{"formula": "Bi₂La₆Sb₃Te", "sg": "C2/m", "xc": "r²SCAN+rVV10", "DOS(EF) (with SOC) [per eV per atom]": 0.24}
{"formula": "Ag₄SbSe₄", "sg": "C2/m", "xc": "r²SCAN+rVV10", "DOS(EF) (with SOC) [per eV per atom]": 0.31}
{"formula": "Sc2PtAu", "sg": "P4/mmm", "xc": "DFT (r2SCAN)", "DOS(EF) (with SOC) [per eV per atom]": 0.55}
{"formula": "As₃AuLa₂Rh₄", "sg": "P4̄m2", "xc": "DFT (r2SCAN)", "DOS(EF) (with SOC) [per eV per atom]": 0.39}
{"formula": "LaNiSn", "sg": "Pnma", "xc": "DFT (r2SCAN)", "DOS(EF) (with SOC) [per eV per atom]": 0.69}
{"formula": "Au₂La₂Y₃", "sg": "C2/m", "xc": "DFT (r2SCAN)", "DOS(EF) (with SOC) [per eV per atom]": 0.93}
{"formula": "CuKSe₄U", "sg": "P2₁/m", "xc": "r²SCAN+rVV10", "DOS(EF) (with SOC) [per eV per atom]": 0.25}
{"formula": "Au₇Cs₄Sn₂", "sg": "R3̄m", "xc": "DFT (r2SCAN)", "DOS(EF) (with SOC) [per eV per atom]": 0.23}